Task: estimate the r2SCAN disordered spins result for tetragonal Co₂PtBe₂ (space group I4/mmm) (transition: Curie).
Answer: TC^MFA (disordered spins) 1497 K

Q: What does DFT-LDA give for LiYS2 (space group R-3m)?
A: The elastic stiffness c33 is 83.95 GPa, the elastic stiffness c44 is 26.90 GPa, the ν_VRH is 0.246, the polycrystalline P-wave velocity is 5.457 km/s, the transverse wave speed cT in a polycrystalline solid is 3.169 km/s and the ΘD (elastic) is 392.5 K.